Simulation summary

r²SCAN and r²SCAN+rVV10 gives CuMgInTe3 (space group Cm) a largest linear electro-optic coefficient of 9.17 pm/V, a largest EO figure of merit n³r of 224 pm/V and a max. EO figure of merit n³r/εr (εr parallel to the field) of 20.6 pm/V.
DFT (r2SCAN) predicts that BiTiNbO6 (space group P1, No. 1) has a largest linear electro-optic coefficient of 8.81 pm/V, a largest EO figure of merit n³r of 105 pm/V and a max. EO figure of merit n³r/εr (εr parallel to the field) of 3.39 pm/V.
r²SCAN and r²SCAN+rVV10 predicts that Sr4OI6 (space group P6_3mc, No. 186) has a largest linear electro-optic coefficient of 0.85 pm/V, a largest EO figure of merit n³r of 6.59 pm/V and a max. EO figure of merit n³r/εr (εr parallel to the field) of 0.71 pm/V.
r²SCAN and r²SCAN+rVV10 predicts that In2Te2S (space group Imm2, No. 44) has a largest linear electro-optic coefficient of 12.4 pm/V, a largest EO figure of merit n³r of 257 pm/V and a max. EO figure of merit n³r/εr (εr parallel to the field) of 17.7 pm/V.
r²SCAN and r²SCAN+rVV10 predicts that SiTe (space group Cm, No. 8) has a largest linear electro-optic coefficient of 64.8 pm/V, a largest EO figure of merit n³r of 2811 pm/V and a max. EO figure of merit n³r/εr (εr parallel to the field) of 174 pm/V.
DFT (r2SCAN) predicts that TlZnPO4 (space group P21) has a largest linear electro-optic coefficient of 1.91 pm/V, a largest EO figure of merit n³r of 11.4 pm/V and a max. EO figure of merit n³r/εr (εr parallel to the field) of 0.85 pm/V.
DFT (r2SCAN) predicts that Sr2ScGaS5 (space group Cmc2_1, No. 36) has a largest linear electro-optic coefficient of 1.94 pm/V, a largest EO figure of merit n³r of 23.0 pm/V and a max. EO figure of merit n³r/εr (εr parallel to the field) of 1.76 pm/V.
r²SCAN and r²SCAN+rVV10 predicts that W2MoSe6 (space group P-6m2) has a largest linear electro-optic coefficient of 0.27 pm/V, a largest EO figure of merit n³r of 14.8 pm/V and a max. EO figure of merit n³r/εr (εr parallel to the field) of 1.04 pm/V.
DFT (r2SCAN) predicts that wurtsalt ZnZrN2 has a largest linear electro-optic coefficient of 3.20 pm/V, a largest EO figure of merit n³r of 74.4 pm/V and a max. EO figure of merit n³r/εr (εr parallel to the field) of 2.19 pm/V.
DFT (r2SCAN) predicts that YInO3 (space group P63cm) has a largest linear electro-optic coefficient of 1.28 pm/V, a largest EO figure of merit n³r of 10.7 pm/V and a max. EO figure of merit n³r/εr (εr parallel to the field) of 0.86 pm/V.
DFT (r2SCAN) gives ordered AgBSe0.5S1.5 (space group C2, No. 5) a largest linear electro-optic coefficient of 2.36 pm/V, a largest EO figure of merit n³r of 51.2 pm/V and a max. EO figure of merit n³r/εr (εr parallel to the field) of 5.10 pm/V.
DFT (r2SCAN) gives Sr3Sc4O9 (space group R3) a largest linear electro-optic coefficient of 5.13 pm/V, a largest EO figure of merit n³r of 43.1 pm/V and a max. EO figure of merit n³r/εr (εr parallel to the field) of 0.79 pm/V.